First-principles data

## Cs2SnI2Cl4 in I4/mmm
r2SCAN+rVV10 shifted to the HSE06 gap results
theoretical absorption onset energy minus bandgap: 0.37 eV
threshold energy for direct absorption of 10 per micrometer: 3.44 eV
direct optical absorption coefficient α at λ = 589 nm: 0.00 per μm
theoretical maximum power conversion efficiency of a 0.5 μm thick solar cell from direct absorption: 9.9 %